With WC, we obtain for AgSnBi2Te4 [P2/m] a density of electronic states g(E) within roughly 0.2 eV on either side of the Fermi level of 0.599 states/eV per atom.
Calculations on Sr2Rh4Sn3Bi [P-4m2] with r²SCAN yield a bare conduction-electron plasma energy Ep of 3.41 eV, a lowest of the three principal unscreened plasma energies of 2.07 eV, a lowest plasmon frequency of 11.65 eV, a quasi-static Q_LSPR (−ε1/ε2) at 633 nm of 0.50, an opaque-surface solar absorptance α_sol of 39 % and a visible light transmission (VLT) through a 10 nm film of 40 %.